Simulation summary

Within r2SCAN+U, Cd2NiO4 (C2/m) is found to have a unit cell volume (Z = 12) of 1030 Å³.
Within WC, trigonal Ca2Ag3 (P-3m1, no. 164) is found to have a unit cell volume of 125.9 Å³ and a number of formula units Z of 1.
Within SCAN, cubic Ag (Im-3m, no. 229) is found to have a unit cell volume of 34.26 Å³ and a number of atoms in the cell of 2.
Within r2SCAN meta-GGA, zinc-blende SiGe (F-43m) is found to have a unit cell volume of 170.6 Å³ and a number of formula units Z of 4.
Ta4V5Cr3 (P-6m2) was studied in r2SCAN meta-GGA, where its unit cell volume (12 atoms) equals 173.5 Å³.
monoclinic Al4N3P (Cm, no. 8) was studied in r2SCAN meta-GGA, where its unit cell volume (16 atoms) equals 201.5 Å³ and its volume per atom equals 12.59 Å³.
tetragonal Sc2RePt3Si4 (P-4m2, no. 115) was studied in MS0, where its unit cell volume (Z = 1) equals 161.9 Å³.
orthorhombic Se (Pbam, no. 55) was studied in r2SCAN+rVV10, where its unit cell volume equals 100.0 Å³, its number of atoms in the cell equals 4 and its volume per atom equals 25.00 Å³.